Pd6BiSe2 (I4mm) / DFT-r2SCAN / states at Fermi level with spin-orbit coupling 0.65 per eV per atom
BaPt2As2 (P2_1/m, No. 11) / DFT-r2SCAN / states at Fermi level with spin-orbit coupling 0.56 per eV per atom
Ni2Pt2Cu (Immm, No. 71) / DFT-r2SCAN / states at Fermi level with spin-orbit coupling 0.87 per eV per atom / cohesive energy with spin-orbit coupling 4.76 eV/atom
BaTe5 (Cmmm, No. 65) / r²SCAN+rVV10 / states at Fermi level with spin-orbit coupling 0.51 per eV per atom
Sr2C2I (P-1, No. 2) / r²SCAN+rVV10 / states at Fermi level with spin-orbit coupling 0.24 per eV per atom
Sr2MgGa3Sn4 (P-4m2, No. 115) / DFT-r2SCAN / states at Fermi level with spin-orbit coupling 0.30 per eV per atom
Ir2Zn (Cm) / DFT-r2SCAN / states at Fermi level with spin-orbit coupling 0.66 per eV per atom / cohesive energy with spin-orbit coupling 4.88 eV/atom
NiPt2 (I4_1/amd, No. 141) / DFT-r2SCAN / states at Fermi level with spin-orbit coupling 1.25 per eV per atom / cohesive energy with spin-orbit coupling 5.02 eV/atom
Cu5AuAl2 (Pbam) / DFT-r2SCAN / states at Fermi level with spin-orbit coupling 0.29 per eV per atom
PdGaSn (Pnma, No. 62) / DFT-r2SCAN / states at Fermi level with spin-orbit coupling 0.34 per eV per atom
NbRuRhAu (Pmmm, No. 47) / DFT-r2SCAN / states at Fermi level with spin-orbit coupling 0.75 per eV per atom
AuAl (Pnma, No. 62) / DFT-r2SCAN / states at Fermi level with spin-orbit coupling 0.24 per eV per atom